* copper strontium tin selenide (SrCu<sub>2</sub>SnSe<sub>4</sub>) [Ama2]: r2SCAN minimum vertical gap E<sub>g</sub>,dir of the model's initial r²SCAN bands 0.77 eV